Computed values

With r2SCAN, we obtain for a (201)-oriented surface of orthorhombic Li2Pt5Al [Pbam, No. 55] a specific surface energy of 1.51 J/m^2.